formula & space group & functional & result \\
\hline
Ni4SiGe & P-6m2 & MACE-MPA-0 (machine-learned potential) & conventional cell volume 68.59 Å³; number of formula units Z 1 \\
SrScAgSe3 & Cmcm & DFT (r2SCAN) & cell volume V 580.6 Å³; number of atoms in the cell 24 \\
Mn2ScO5 & Cmcm & DFT (r2SCAN) & unit-cell volume (Z = 4) 364.8 Å³; volume per atom 11.40 Å³ \\
Zr2WTi2C5 & R-3m & hybrid DFT (HSE06) & cell volume V (hexagonal axes, 60 atoms) 667.0 Å³ \\
LuPt2Zn & Fm-3m & DFT (r2SCAN) & cell volume V (Z = 4) 273.9 Å³; volume per atom 17.12 Å³ \\
Al2Ga2PAs3 & Pmm2 & DFT (r2SCAN) & conventional cell volume 177.6 Å³; number of formula units Z 1; volume per atom 22.20 Å³ \\
Cu2AuSn & Fm-3m & DFT (PBEsol) & cell volume V 246.9 Å³; number of formula units Z 4; volume per atom 15.43 Å³ \\
CsNa3Pa4O12 & Im-3 & DFT (r2SCAN) & unit cell volume 613.6 Å³; number of atoms in the cell 40 \\